{"formula": "α-MgCl2", "sg": "R-3m", "case": "+1.8% shear strain between [1-100] and [11-20]", "xc": "HSE06+D3", "calculated E_gap [eV]": 7.05, "measured": "unstrained MgCl2 (R-3m): band gap = 9.2 eV"}
{"formula": "Ti4Mn2Ga5", "sg": "P2/m", "xc": "r2SCAN", "B0 [GPa]": 109}